With r2SCAN, we obtain for Li3Ce3PuS8 [R-3m] a V/N of 23.6 A^3/atom.